CdZnO (Cd content 12.5%)/MgZnO (Mg content 25%) heterojunction grown on GaN(10$\bar{1}$0) by HSE06 with spin–orbit coupling (remark: this method failed a lab check: barrier for holes) -> hole barrier from the first layer into the second 0.308 eV
CaSn$_{0.75}$Ge$_{0.25}$O$_{3}$/PbTiO$_{3}$ heterojunction grown on SrTiO$_{3}$(001) by a dielectric-dependent hybrid with spin–orbit coupling -> hole barrier from the first layer into the second -1.735 eV, calculated first layer's gap 4.736 eV, calculated second layer's gap 2.410 eV
ZnMgSe (Zn content 81.25%)/GaAs heterojunction grown on GaAs(110) by HSE06 with spin–orbit coupling -> hole barrier from the first layer into the second -1.088 eV, calculated first layer's gap 2.498 eV, calculated second layer's gap 1.304 eV
BaSnO3/KTaO3 on PrScO3(001) by a dielectric-dependent hybrid with spin–orbit coupling -> hole barrier from the first layer into the second -0.426 eV, calculated first layer's gap 3.555 eV, calculated second layer's gap 3.677 eV
Ge/In$_{0.5}$Al$_{0.5}$As$_{0.125}$P$_{0.875}$ heterojunction grown on Ge(110) by HSE06 with spin–orbit coupling -> hole barrier from the first layer into the second 1.189 eV, calculated first layer's gap 0.716 eV, calculated second layer's gap 2.061 eV
Zn$_{0.0625}$Mg$_{0.9375}$S$_{0.0625}$Se$_{0.9375}$/InP heterojunction grown on InP(110) by HSE06 with spin–orbit coupling -> hole barrier from the first layer into the second -1.329 eV, calculated first layer's gap 3.430 eV, calculated second layer's gap 1.384 eV
AgNbO$_{3}$/La$_{0.5}$Bi$_{0.5}$ScO$_{3}$ heterojunction grown on AgNbO$_{3}$(001) by a dielectric-dependent hybrid with spin–orbit coupling -> hole barrier from the first layer into the second -0.122 eV, calculated first layer's gap 2.263 eV, calculated second layer's gap 3.762 eV
β-Al0.25In0.5Ga1.25O3/β-Al0.5In0.25Ga1.25O3 on β-Ga2O3(010) by a dielectric-dependent hybrid with spin–orbit coupling (remark: this method failed a lab check: barrier for holes) -> hole barrier from the first layer into the second 0.0551 eV
β-(Al$_{0.125}$Ga$_{0.875}$)$_{2}$O$_{3}$/β-Al$_{0.5}$In$_{0.5}$GaO$_{3}$ heterojunction grown on β-Ga$_{2}$O$_{3}$(001) by a dielectric-dependent hybrid with spin–orbit coupling (remark: this method failed a lab check: barrier for holes) -> hole barrier from the first layer into the second -0.195 eV
SrZr$_{0.25}$Sn$_{0.75}$O$_{3}$/KTaO$_{3}$ heterojunction grown on KTaO$_{3}$(001) by a dielectric-dependent hybrid with spin–orbit coupling -> hole barrier from the first layer into the second -0.477 eV, calculated first layer's gap 5.602 eV, calculated second layer's gap 3.775 eV
SrHfO3/KTa0.5Nb0.5O3 on SrHfO3(001) by a dielectric-dependent hybrid with spin–orbit coupling -> hole barrier from the first layer into the second -0.607 eV, calculated first layer's gap 6.44 eV, calculated second layer's gap 3.10 eV
Al$_{0.4375}$Ga$_{0.5625}$P$_{0.3125}$Sb$_{0.6875}$/MgSe heterojunction grown on InP(110) by HSE06 with spin–orbit coupling -> hole barrier from the first layer into the second 2.381 eV, calculated first layer's gap 1.221 eV, calculated second layer's gap 3.533 eV